We ran r2SCAN+rVV10 on amorphous 90SiO2–10SrO (mol%) (remark: a learned potential made the glass) and found that its specific mass is 2.45 g/cm3. We ran HSE06 hybrid DFT on a (100)-oriented tetragonal H2PdZr2 surface in I4/mmm (7.9 Å film) and found that its density of states within about 0.2 eV of the Fermi energy is 0.592 states/eV per atom. When fluorine on the oxygen site (F_O) in magnesite (magnesium carbonate) in R-3c is calculated with r2SCAN with HSE06 band edges, the (0/+) charge transition level above the VBM is 4.00 eV, the (0/+) charge transition level below the CBM is 3.16 eV, the (-/0) charge transition level above the VBM is 5.17 eV and the (-/0) charge transition level below the CBM is 1.99 eV. When the (110) surface of Zr3In in Pm-3m (ending in half a plane of ZrIn over 2 Zr) is calculated with r2SCAN meta-GGA, the electron work function is 3.92 eV. We ran r2SCAN meta-GGA on tetragonal As4La2Rh3Ru in P-4m2 (remark: metallic, and in good metals electrons carry most of the heat) and found that its Pugh ratio (K/G) is 2.31, its longitudinal sound velocity vL is 5.11 km/s, its speed of sound (transverse waves) is 2.68 km/s, its average speed of sound is 3.00 km/s, its Debye temperature TD is 337 K and its κL,min is 0.83 W m-1 K-1. We ran r2SCAN meta-GGA on Fe3Co4Rh in P4/mmm and found that its plasma frequency is 5.96 eV, its root-mean-square Fermi velocity is 4.65 ×10⁵ m/s, its ρλ is 8.70 ×10⁻¹⁶ Ω m², its min. plasma freq. is 5.88 eV, its ħω_p (max) is 6.11 eV and its resistivity–mean free path product along the best axis is 8.43 ×10⁻¹⁶ Ω m². We ran r2SCAN meta-GGA on monoclinic AuGaS2 in Cc (at 600 K) and found that its median mean free path Λ of thermal energy carriers is 30 nm, its median group speed of heat-conducting phonon modes is 1.6 km/s and its τ_median of heat-conducting phonons is 16 ps. When FeRhF6 in R-3 is calculated with r2SCAN+U, the mn* parallel to the (001) plane is 2.0 m_e and the conduction-band effective mass along c is 1.6 m_e. We ran r2SCAN+rVV10 on triclinic (C6H8N2)(C6I2F4) in P-1 and found that its mean net atomic charge of C from Bader analysis is 0.36 e, its mean net atomic charge of H from Bader analysis is 0.06 e, its mean net atomic charge of N from Bader analysis is -1.30 e, its mean net atomic charge of I from Bader analysis is 0.29 e and its mean net atomic charge of F from Bader analysis is -0.68 e. We ran r2SCAN+U+rVV10 on tetragonal Cl6Cs2MnRb in I4/mmm and found that its occupation n_3p per Cl atom is 5.6 and its normalized first moment of the occupied Cl 3p projected density of states about the VBM is -1.97 eV. When cubic HoAs(100) on tetragonal ThCl4(001) is calculated with r2SCAN+rVV10 (remark: this method failed a lab check: work of separation), the interfacial work of separation is 0.505 J/m2. When YRh2PdB in P4/mmm is calculated with r2SCAN meta-GGA, the C_abs/V of a small sphere in water (400–700 nm) is 12 μm²/μm³ and the C_abs/V of a small sphere in water (700–1350 nm) is 2.5 μm²/μm³. When TaO in Fm-3m is calculated with DFT-LDA (remark: without LO-TO splitting), the ω_max(Γ) is 181 cm-1. We ran r2SCAN meta-GGA on monoclinic Bi2Li3PuSe6 in C2/m and found that its bismuth electric field gradient (Vzz) is -1.28 ×10²¹ V/m², its quadrupole asymmetry parameter for bismuth is 0.87, its magnitude of the Bi quadrupole coupling constant is 13.0 MHz and its max. NQR freq. (Bi) is 2.03 MHz. We ran HSE06 hybrid DFT on orthorhombic CaFNSr in Pmmn and found that its calculated min. direct gap is 2.60 eV, its calculated Eg^SOC is 2.57 eV, its volumetric mass density is 3.64 g/cm3 and its decomposition energy (negative if stable) is 3 meV atom⁻¹. We ran r2SCAN+U on orthorhombic CeF11Zr2 in Ibam and found that its valence-band separation Ev1 − Ev2 within the VBM spin channel is 0.00 eV. We ran r2SCAN meta-GGA on hexagonal HfPr3Sb5 in P6_3/mcm and found that its width of the hyperbolic energy window is 0.00 eV, its CIE 1976 a,b chroma is 2, its L* is 77.1, its color coordinate a* is -1, its yellowness (b*) is 2 and its minimum plasma energy over polarizations is 1.90 eV. When Rh2O3(II)-type alumina is calculated with r2SCAN meta-GGA, the effective mass of electrons is 0.39 m_e. We ran r2SCAN meta-GGA on orthorhombic Ga3Sc4Zn in Pmm2 and found that its average volume of scandium atoms by Bader partitioning is 12.9 Å³, its average volume of zinc atoms by Bader partitioning is 24.8 Å³ and its average volume of gallium atoms by Bader partitioning is 26.3 Å³. We ran HSE06 hybrid DFT on zinc on the copper site (Zn_Cu) (next to 2 Ag and 10 Cu) in orthorhombic Ag2Cu5Ni in Pmmm (1 in 20) and found that its density of states within about 0.4 eV of the Fermi energy is 0.255 states/eV per atom. We ran r2SCAN meta-GGA on tetragonal Cs2F4Zn in I4/mmm and found that its mean atomic volume is 18.9 Å3/atom. We ran r2SCAN+U on trigonal FeO6TeYb in P-31c and found that its iron electric field gradient (Vzz) is 2.60 ×10²¹ V/m², its quadrupole asymmetry parameter for iron is 0.00, its tellurium electric field gradient (Vzz) is 1.91 ×10²¹ V/m², its quadrupole asymmetry parameter for tellurium is 0.00, its oxygen electric field gradient (Vzz) is 9.64 ×10²¹ V/m² and its quadrupole asymmetry parameter for oxygen is 0.70. We ran r2SCAN+rVV10 on a (111)-oriented cubic AsCsK2 surface in Fm-3m and found that its surface energy is 0.28 J/m2. We ran r2SCAN + spin-orbit coupling on orthorhombic Ca2GeS3 in Immm and found that its carrier concentration n = p in the undoped material at 900 K is 3.7e+15 per cm³.